BaCaTe4 (space group P4/nbm, #125)
functional: DFT (PBEsol)
conventional cell volume: 400.8 Å³
number of formula units Z: 2

V4Ni (space group Fmmm, #69)
functional: r2SCAN+rVV10
unit cell volume (20 atoms): 251.3 Å³
volume per atom: 12.57 Å³